DFT results

| Crystal | Space group | System | Functional | Remark | Result |
|---|---|---|---|---|---|
| Hf4PS5 | C2/m | - | r2SCAN | - | Bader volume averaged over Hf sites 12.7 Å3; Bader volume averaged over P sites 21.9 Å3; Bader volume averaged over S sites 26.4 Å3 |
| MgZnTe2 | Cm | - | r2SCAN+rVV10 and r2SCAN | - | largest longitudinal piezoelectric stress constant 0.09 C m⁻²; maximum longitudinal piezoelectric coefficient d_33* 2.5 pC/N; largest shear component of the piezoelectric strain tensor 5.4 pC/N; abs(d_h) 0.5 pC/N; piezoelectric voltage constant g_33 maximized over crystal orientation 32.6 mV m/N; highest thickness coupling coefficient k_t² 0.1 % |
| InSnSe | P3̄m1 | at 300 K | r2SCAN+rVV10 | - | median group velocity of heat-carrying phonons along the direction of lowest thermal conductivity 1.1 km/s; median phonon lifetime (heat-carrying modes, minimum-κ direction) 97 ps |
| MgCdS₂ | Pmn2₁ | - | r2SCAN | - | heat of formation -1.15 eV atom⁻¹ |
| MoFeCoNi | I-4m2 | - | r2SCAN + SOC | - | Co orbital magnetic moment (spin quantization axis along a) 0.044 μ_B |
| C₁₂H₁₆Br₂MnN₈ | C2/c | - | r2SCAN+rVV10 | - | Mn 3d PDOS per atom integrated over occupied states 5.2; band center ε_3d − E_VBM of occupied Mn states -2.10 eV; C 2p PDOS per atom integrated over occupied states 2.9; band center ε_2p − E_VBM of occupied C states -5.88 eV; N 2p PDOS per atom integrated over occupied states 3.4; band center ε_2p − E_VBM of occupied N states -6.44 eV |
| orthorhombic perovskite YGaO₃ | - | - | r2SCAN | - | net magnetic moment μ 0.00 μB/atom |
| Hf₀.₉Ti₀.₁S₃ | P2₁/m | random mixed crystal | r2SCAN+rVV10 | - | volume per atom 20.3 A^3/atom |
| Y10Si17 | Imm2 | - | r2SCAN | - | bulk elastic modulus 89 GPa |
| Pt₃InAs₅ | R3m | - | r2SCAN+rVV10 | - | volume per atom 20.4 A^3/atom |
| Sr₂NiAuSn₄ | Amm2 | - | r2SCAN | - | bulk elastic modulus 60 GPa |
| FrAlSe₂ | C2/c | - | HSE06 | - | theoretical band-gap energy 3.61 eV |
| Fe₅Co₃ | Immm | - | r2SCAN | - | ω_p 6.15 eV; root-mean-square Fermi velocity 7.18 ×10⁵ m/s; ρλ 11.8 ×10⁻¹⁶ Ω m²; minimum plasma frequency 5.98 eV; maximum Drude plasma frequency 6.34 eV; ρλ product along the best axis 10.9 ×10⁻¹⁶ Ω m² |
| InSbSSe2 | P3m1 | -0.5% uniaxial strain along [11-20] | r2SCAN+D3(BJ) | - | unit-cell parameter a 3.948 angstrom; lattice parameter c 9.402 angstrom; ρ 5.604 g/cm3; mean nearest-neighbour (NN) spacing 2.719 angstrom; shortest Sb–neighbor distance in the first coordination shell 2.749 angstrom; largest Sb–ligand distance in the first coordination shell 2.904 angstrom |
| ZnO/Mg₀.₁₂₅Cd₀.₀₆₂₅Zn₀.₈₁₂₅O heterojunction, (101̄0) orientation, at the in-plane lattice constant of ZnO | - | - | HSE06 + SOC | this method failed a lab check: barrier for holes | hole barrier from ZnO into Mg₀.₁₂₅Cd₀.₀₆₂₅Zn₀.₈₁₂₅O 0.067 eV |
| Ta2WVS8 | Imm2 | at 1.5 GPa | TM | - | DOS near E_F (about ±0.4 eV) 0.539 states/eV per atom |
| Ag₂MgSn₂Cl₈ | Pnn2 | - | HSE06 | - | theoretical minimum vertical gap between the valence and conduction bands 3.31 eV |
| SrBiGaO₄ | Cmcm | holes in the valence band | r2SCAN + SOC | - | S (900 K, doping 1e+18 cm⁻³) 782 μV/K; S (900 K, doping 1e+19 cm⁻³) 583 μV/K; S (900 K, doping 1e+20 cm⁻³) 385 μV/K; S (900 K, doping 1e+21 cm⁻³) 189 μV/K |
| Sr₃Fe₂O₅ | Immm | - | r2SCAN+U | - | upper limit of the phonon spectrum 644 1/cm; ω_LO,max at Γ 632 1/cm; mean phonon frequency 260 1/cm; θ_D (from mean phonon frequency) 499 K; width of the widest forbidden frequency range between phonon bands 0 1/cm; zero-point energy (ZPE) 48.4 meV/atom |
| OsSe₂Cl₁₂ | Fdd2 | 189Os Mössbauer parameters | r2SCAN+rVV10 | - | Os IS (vs. 189Ir source) 0.91 mm/s |
| CeMoO4Cl | P21/c | - | r2SCAN+U | - | heat of formation -2.68 eV atom⁻¹ |
| Fd3̄m Gd₂Ti₂O₇(110) covered by Fm3̄m Au(110) | - | - | r2SCAN+rVV10 | - | closest atomic contact across the interface 2.24 angstrom; dipole-induced potential shift at the interface 1.09 eV |
| Ba₃TiO₅ | I4/mcm | conduction electrons | HSE06 + SOC | - | S (600 K, doping 1e+18 cm⁻³) -701 μV/K; S (600 K, doping 1e+19 cm⁻³) -504 μV/K; S (600 K, doping 1e+20 cm⁻³) -309 μV/K; S (600 K, doping 1e+21 cm⁻³) -125 μV/K |
| FeCo5Ga2 | I4/mmm | (001) surface | r2SCAN | - | WF 4.50 eV |
| InAlS₂Se | Cmc2₁ | 2D sheet, 1 layer | GW (G₀W₀@PBE) | - | theoretical lowest direct bandgap 3.647 eV |
| RbGaP₄O₁₂ | C2/m | - | r2SCAN | - | E_above_hull 0.0 meV/atom; E_coh 5.19 eV atom⁻¹; ρ 2.95 g/cm3 |
| RuN₃O₃I | P6₃mc | on the lattice of RuN3O3Br | HSE06+D3 | - | theoretical lowest direct bandgap 1.807 eV |
| Si4C3Ge | Pmn21 | (100) surface, 8.0 Å film | r2SCAN | - | mean nearest-neighbour (NN) spacing 1.912 angstrom; separation of the film's two opposite outermost atomic planes 7.944 angstrom; shortest interatomic contact 1.788 angstrom |
| MoB on diamond(001) | - | - | r2SCAN with HSE06 band edges | this method failed its lab check | E_c − E_F at the interface 4.70 eV; E_F − E_v at the interface 0.59 eV |
| Sr₂FeRhO₆ | R3̄ | - | r2SCAN+U | - | volume-normalised absorption cross-section of a small spherical particle in water over 400–700 nm 9.6 μm²/μm³; volume-normalised absorption cross-section of a small spherical particle in water over 700–1350 nm 6.0 μm²/μm³ |
| TlAlS2 | I-4m2 | - | HSE06 | - | heat of formation -0.90 eV atom⁻¹ |
| ZrPt₃Al₂ | P6₃/mmc | - | r2SCAN | - | color coordinate L* 70; CIELAB a* (+ red, − green) 1; CIELAB yellow-blue coordinate b* 2; CIELAB chroma C* 2 |